r2SCAN with spin–orbit coupling run on BaSb₂B₂O₇ in R32, electrons in the conduction band finished: Seebeck coefficient at 900 K (doping 1e+18 per cm³) = -689 μV/K, Seebeck coefficient at 900 K (doping 1e+19 per cm³) = -490 μV/K, Seebeck coefficient at 900 K (doping 1e+20 per cm³) = -292 μV/K, Seebeck coefficient at 900 K (doping 1e+21 per cm³) = -104 μV/K